HSE06 run on Hg2NiPdS4 [C2/c] finished: calculated band gap = 1.90 eV
r2SCAN run on YRu [Pm-3m], (210) surface finished: γ_surf = 1.78 J/m^2
rev-vdW-DF2 run on silicon, two-dimensional (2D) nanosheet, parallel-stacked bilayer, Si on top of Si finished: D(E) averaged from about 0.2 eV below to about 0.2 eV above EF = 0.295 states/eV per atom, bilayer binding energy = 1.040 J/m^2
PET-OMAD-S (machine-learned potential) run on MgAgSn [F-43m] finished: E_form = -0.20 eV atom⁻¹
HSE06 run on MoNbCsO6 [#76] finished: calculated direct band gap = 4.16 eV
HSE06 run on MnLiP [#129] finished: maximum local moment m_max = 4.17 Bohr magnetons, spontaneous magnetization = 0.00 T, energy by which FM order is favored over the best competing order = -365 meV per magnetic atom
LDA against the same mixture run on Ba3Ho2O6 [R-3c], compare: mixture finished: formation energy with respect to competing phases (LDA) = 18 meV/atom
HSEsol run on molybdenum ditelluride, two-dimensional (2D) nanosheet finished: calculated band gap = 1.65 eV
PBE run on molybdenum phosphide [#187], at p = 2 GPa finished: D(E) averaged from about 0.2 eV below to about 0.2 eV above EF = 0.402 states/eV per atom, mean Fermi velocity ⟨vF⟩ = 6.045 10⁵ m/s
PBE+D3(BJ) run on Bi2Sb4Te9 [C2/m], sheet, 2 layers finished: energy of cleavage = 0.45 J/m^2
r²SCAN with spin-orbit coupling run on Tl2Sn2Te3 [C2/m] finished: E_inv (r2SCAN, negative for inverted bands) = 0.52 eV
r²SCAN+rVV10 run on germane [#15] finished: E_form = 0.24 eV atom⁻¹